First-principles data

r2SCAN run on MnTa4Si (space group P4/mcc, No. 124) finished: Bader volume averaged over Ta sites = 16.5 Å3, Bader volume averaged over Mn sites = 14.3 Å3, Bader volume averaged over Si sites = 17.1 Å3
r2SCAN shifted to the HSE06 gap run on SnNa2H2F8 (space group C2/m, No. 12) finished: RI (long-wavelength limit) = 1.39, high-frequency dielectric constant = 1.92, index of refraction at 589 nm = 1.39, birefringence Δn at long wavelengths = 0.026, birefringence (λ = 589 nm) = 0.026, Abbe coefficient = 96
HSE06 run on PdMo2V3 (space group P4/mmm, No. 123), (110) face, film thickness 8.7 Å finished: density of states within about 0.2 eV of the Fermi energy = 0.618 states/eV per atom
r2SCAN run on ordered HgSn0.5Si0.5P2 (space group I-4, No. 82) (remark: signs depend on the cell's orientation) finished: ionic contribution to the electro-optic coefficient r63 = -0.98 pm/V, ionic contribution to the electro-optic coefficient r41 = -0.38 pm/V, ionic contribution to the electro-optic coefficient r51 = -0.02 pm/V, ionic contribution to the electro-optic coefficient r13 = -0.27 pm/V